Ba4SrAu2S7O in Cm, No. 8, biaxial ε_∥ = -1.5%, (100) plane | PBEsol | V/N 25.0 A^3/atom
MgNiCuZn in F-43m, No. 216 | r²SCAN | V/N 13.0 A^3/atom
Zr2Ti3In3 in Immm, No. 71 | r²SCAN | V/N 20.4 A^3/atom
Co2MnGe0.5Sn0.5 in Fm-3m, random alloy | r²SCAN | V/N 12.3 A^3/atom